Calculated properties

r²SCAN predicts that Sc7Pt3 (P63mc) has an energy above the ground-state hull of 69 meV/atom, a cohesive energy of the solid of 5.40 eV per atom, an electronic density of states at the Fermi level N(EF) of 1.22 per eV per atom, a band value of the electronic specific heat coefficient of 28.7 mJ/(mol K²), a ρ of 6.91 g/cm^3 and a DFT+SOC formation energy of -0.874 eV per atom.
r²SCAN predicts that Pt₁₂RhNi₃ (P4/mmm) has an energy above the ground-state hull of 13 meV/atom, a cohesive energy of the solid of 5.54 eV per atom, an electronic density of states at the Fermi level N(EF) of 1.25 per eV per atom, a band value of the electronic specific heat coefficient of 47.0 mJ/(mol K²), a ρ of 18.79 g/cm^3 and a DFT+SOC formation energy of -0.063 eV per atom.